First-principles data

compound	symmetry	theory	E_form [eV/atom]
AmTl₉Se₆	I4/m, no. 87	r2SCAN+rVV10	-0.64
ordered In₀.₆Ga₀.₄As₀.₈Sb₀.₂	R3m, no. 160	DFT (PBEsol)	-0.16
RbTeCl6	R-3m	r2SCAN+rVV10	-1.11
AuSrSF	P4/nmm, no. 129	BEEF-vdW	-1.99
SbO₂H₅Cl₆	C2/c, no. 15	r2SCAN+rVV10	-1.00
CeGeOSe₂	P2₁/m, no. 11	DFT (r2SCAN)	-1.80
Zr₂CuN₃	R-3m, no. 166	DFT (r2SCAN)	-1.37
YZnGaO4	P2/m	DFT (r2SCAN)	-2.58